Calculated properties

We ran r2SCAN meta-GGA on HfCrAgS4 (P2/m) and found that its magnetic moment is 0.00 μB/atom.

When GdSi on Ga2AsP(001) is calculated with r²SCAN with HSE06 band edges (remark: this method failed a lab check: a barrier's change between two contacts on one III–V crystal; this method failed a lab check: a barrier's change between two nitrides or other such compounds on Si or Ge; 4f levels left out), the electron barrier is 0.84 eV and the hole barrier is 0.97 eV.

We ran AM05 on LaYO3 (R-3) (at 6 GPa) and found that its computed band gap is 4.04 eV.

We ran PBEsol+DMFT at 600 K with a fixed double counting, paramagnetic on CrV3Ba2As4 (P42/mcm) (double counting: fixed, bands: pbesol, kelvin: 600) and found that its paramagnet's gap by DMFT is 0.0 eV, its paramagnet's largest lasting local moment along one axis by DMFT is 3.26 μB and its largest instantaneous local moment along one axis by DMFT is 3.59 μB.

We ran HSE06 hybrid DFT on pyrochlore Pt2Nd2O7 (remark: 4f levels left out) and found that its computed least direct gap is 3.14 eV.

We ran r2SCAN meta-GGA on Al2MoV5 (I4/mmm) (remark: metallic, and in good metals electrons carry most of the heat) and found that its bulk over shear modulus is 1.54, its longitudinal sound speed is 6.99 km/s, its transverse sound speed is 4.12 km/s, its mean sound speed is 4.57 km/s, its Debye temperature is 560 K and its minimum lattice thermal conductivity is 1.4 W/(m K).

We ran r²SCAN with HSE06 band edges on the point defect Nb_{Hf} in HfBaSi3O9 (P-6c2) and found that its zero phonon line (hole capture at charge 0) is 4.11 eV, its relaxation energy (hole capture at charge 0) is 1.16 eV, its mean phonon energy (hole capture at charge 0) is 95 meV, its lower bound on the Huang Rhys factor (hole capture at charge 0) is 12.2 and its emission peak if radiative (hole capture at charge 0) is 2.95 eV.

When ScGe2 (scandium digermanide) (Cmcm) (non-spin-polarized) is calculated with r2SCAN meta-GGA, the density is 5.72 g/cm³, the cohesive energy is 4.50 eV/atom and the states at Fermi level is 0.37 per eV per atom.